Simulation summary

formula & symmetry & theory & remark & result \\
\hline
BaMgSi$_{2}$ & No. 62 & r2SCAN & - & conventional cell volume (Z = 8) 789.4 Å³ \\
ReFeRhGe & F-43m & HISS & doubtful & conventional cell volume 217.0 Å³; number of atoms in the cell 16 \\
CHf$_{2}$O$_{6}$ & No. 21 & MACE-MPA-0 (machine-learned potential) & - & cell volume V (Z = 2) 317.4 Å³; volume per atom 17.63 Å³ \\
NiAuSn6 & C2/m & PBEsol & - & unit cell volume (32 atoms) 810.5 Å³ \\
TaNb & Cmmm & PBEsol & - & volume of the conventional unit cell (4 atoms) 70.39 Å³ \\
HfV$_{6}$Mn$_{2}$ & No. 12 & r2SCAN & - & conventional cell volume 241.2 Å³; number of formula units Z 2 \\
ThPO & No. 12 & r²SCAN+rVV10 & - & volume of the conventional unit cell 233.8 Å³; number of formula units Z 4 \\
Th$_{3}$Pt$_{5}$H & No. 189 & PBEsol & - & unit cell volume (9 atoms) 171.9 Å³; volume per atom 19.10 Å³ \\
TaNb$_{3}$P$_{4}$ & No. 5 & PBEsol & - & cell volume 248.5 Å³; number of formula units Z 2; volume per atom 15.53 Å³ \\
TiSn$_{3}$SSe$_{7}$ & No. 156 & HSE06+D3(BJ) & - & cell volume V 279.7 Å³; number of formula units Z 1 \\
Bi4Te3O4 & Amm2 & HSE06 & - & cell volume 483.4 Å³; number of atoms in the cell 22 \\
GaAl7N8 & Cm & HSE06 & - & cell volume V (32 atoms) 336.0 Å³; volume per atom 10.50 Å³ \\
LaRu3Be2 & P6/mmm & r2SCAN & - & unit cell volume (Z = 1) 91.56 Å³ \\
V$_{3}$Cr$_{2}$B$_{6}$ & No. 65 & r2SCAN & - & conventional cell volume (Z = 2) 183.7 Å³; volume per atom 8.350 Å³ \\
KLi$_{2}$LaI$_{6}$ & No. 146 & MACE-MPA-0 (machine-learned potential) & - & cell volume V (hexagonal axes, 30 atoms) 1203 Å³ \\
Cd2Zn3O5 & Imm2 & PET-OMAD-S (machine-learned potential) & - & conventional cell volume 266.9 Å³; number of formula units Z 2 \\
ordered MgSe$_{0.2}$Te$_{0.8}$ & No. 119 & PBEsol+D3(BJ) & - & volume of the conventional unit cell (20 atoms) 625.5 Å³; volume per atom 31.28 Å³ \\
BaRhSiGe$_{2}$ & No. 42 & BEEF-vdW & - & cell volume V (20 atoms) 423.7 Å³; volume per atom 21.19 Å³ \\
LiInO$_{2}$ (lithium indate) & No. 187 & PBE & - & conventional cell volume (4 atoms) 50.95 Å³; volume per atom 12.74 Å³ \\
ScRh$_{3}$B$_{2}$ & No. 8 & r2SCAN & - & unit cell volume (Z = 8) 596.2 Å³ \\
Ta4WRu3 & P4/mmm & r²SCAN+SOC & - & unit-cell volume (8 atoms) 127.8 Å³ \\
ordered Sn$_{0.2}$Ge$_{0.8}$S & No. 71 & SOGGA & - & unit cell volume (20 atoms) 391.5 Å³ \\
LuCoC$_{2}$ & No. 38 & optB86b-vdW & - & volume of the unit cell 90.08 Å³; number of formula units Z 2 \\
ZnGeHfSnO$_{6}$ & No. 146 & MACE-MPA-0 (machine-learned potential) & - & unit cell volume (hexagonal axes) 380.3 Å³; number of formula units Z 3; volume per atom 12.68 Å³ \\